DFT results

| formula | symmetry | functional | remark | net magnetic moment μ [μB per atom] |
|---|---|---|---|---|
| Na4V2(PO4)3 | R-3c | r2SCAN meta-GGA | the magnetic order is undecided | 0.24 |